DFT results

When hole-type charge carriers in tetragonal AlCuHg2S4 (space group I-4) is calculated with HSE06+SOC, the 300 K Seebeck coefficient when doped to 1e+18 carriers per cubic centimeter is 612 uV/K, the 300 K Seebeck coefficient when doped to 1e+19 carriers per cubic centimeter is 415 uV/K, the 300 K Seebeck coefficient when doped to 1e+20 carriers per cubic centimeter is 230 uV/K and the 300 K Seebeck coefficient when doped to 1e+21 carriers per cubic centimeter is 84 uV/K.

We ran r²SCAN on monoclinic NbTa4V (space group C2/m) and found that its magnitude of the V spin magnetic moment with spin-orbit coupling is 1.45 μB.